According to r2SCAN+rVV10, MnSrBaSe3 [Pnma] has an energy above hull of 12 meV/atom, a cohesive energy of 4.53 eV/atom and a density of 5.02 g/cm³. According to r2SCAN+U, CsNpP2O8 [P-3] has an energy above hull of 20 meV/atom and a density of 4.39 g/cm³. At the r2SCAN+rVV10 level, Cd2TlLiBr6 [C2/c] shows an energy above hull of 100 meV/atom, a cohesive energy of 2.63 eV/atom, a density of 4.64 g/cm³ and a formation energy with spin-orbit coupling of -1.058 eV/atom. According to DFT (r2SCAN), Mo6Th2SrK2O24 [P-1] has an energy above hull of 27 meV/atom, a cohesive energy of 5.97 eV/atom, a density of 5.28 g/cm³ and a formation energy with spin-orbit coupling of -2.618 eV/atom.